Calculated properties

Fe2RhIr6 (P-1, #2)
functional: DFT-r2SCAN
V_zz at the Fe nucleus: -0.59 ×10²¹ V/m²
η_Q(Fe): 0.86
V_zz at the Rh nucleus: -3.17 ×10²¹ V/m²
η_Q(Rh): 0.37

ScRuAl (I4mm, #107)
functional: DFT-r2SCAN
V_zz at the Sc nucleus: -1.29 ×10²¹ V/m²
η_Q(Sc): 0.00
Sc quadrupolar coupling magnitude: 6.84 MHz
max. NQR freq. (Sc): 1.47 MHz
V_zz at the Ru nucleus: -3.72 ×10²¹ V/m²
η_Q(Ru): 0.00